Sr2ZnGe2 (C2/m) / r²SCAN / perceptual lightness L* 75 / redness (a*) 0.00 / CIE b* -7 / C* 7
MgIn2 (Immm) / r²SCAN / perceptual lightness L* 95 / redness (a*) 0.00 / CIE b* 0.00 / C* 1
Mn3C2 (R-3c) / r²SCAN / perceptual lightness L* 78 / redness (a*) 0.00 / CIE b* 2 / C* 2
YAu6Ga2 (C2/m) / r²SCAN / perceptual lightness L* 85 / redness (a*) 0.00 / CIE b* 5 / C* 5
ScHfZr4 (Immm) / r²SCAN / perceptual lightness L* 79 / redness (a*) -1 / CIE b* -3 / C* 3
Ca5PdPt4 (P4/mmm) / r²SCAN / perceptual lightness L* 87 / redness (a*) 2 / CIE b* 9 / C* 9
NaAg2F4 (I41/amd) / r²SCAN / perceptual lightness L* 31 / redness (a*) 3 / CIE b* -10 / C* 10
LaAu6Al3 (P1) / r²SCAN / perceptual lightness L* 82 / redness (a*) 1 / CIE b* 4 / C* 4
Sc6GaTe5 (C2/m) / r²SCAN+rVV10 / perceptual lightness L* 63 / redness (a*) 5 / CIE b* 4 / C* 6
Ca2NiRhZn (Imm2) / r²SCAN / perceptual lightness L* 76 / redness (a*) 0.00 / CIE b* 3 / C* 3
Zr3PdPt2In2Ga (Amm2) / r²SCAN / perceptual lightness L* 80 / redness (a*) -2 / CIE b* 6 / C* 6
AgZnGa2 (Pmna) / r²SCAN / perceptual lightness L* 92 / redness (a*) 0.00 / CIE b* 2 / C* 2
CaHf2Pt2 (I4/mmm) / r²SCAN / perceptual lightness L* 70 / redness (a*) 5 / CIE b* 0.00 / C* 5
Zn4GaAl4 (I4/mmm) / r²SCAN / perceptual lightness L* 93 / redness (a*) -2 / CIE b* -3 / C* 3
In4Sn (C2/m) / r²SCAN / perceptual lightness L* 95 / redness (a*) 0.00 / CIE b* 0.00 / C* 1
CaAlAs (Pnma) / r²SCAN / perceptual lightness L* 69 / redness (a*) 0.00 / CIE b* -4 / C* 4